{"compound": "Ti3CoAl3Si2", "space_group": "P-62m", "method": "r2SCAN", "average on-site plus induced spin moment μs per Co [Bohr magnetons]": 2.39}
{"compound": "CaMgCrO4F", "space_group": "C2/c", "method": "r²SCAN+U", "average on-site plus induced spin moment μs per Cr [Bohr magnetons]": 1}